Computed values

According to MACE-MPA-0 (machine-learned potential), Sc5NiSb3 in P63/mcm has a conventional cell volume (Z = 2) of 382.8 Å³ and a volume per atom of 21.26 Å³. At the GGA-PBE level, BiPb in P-6m2, no. 187 shows a conventional cell volume of 63.96 Å³ and a number of atoms in the cell of 2. At the r2SCAN+D3(BJ)-ATM level, Sr3TaVO8 in R3m shows a conventional cell volume (hexagonal axes, 39 atoms) of 576.4 Å³. According to r2SCAN+rVV10, tetradymite-type Bi2Te2Se has a conventional cell volume (hexagonal axes) of 498.2 Å³ and a number of formula units Z of 3.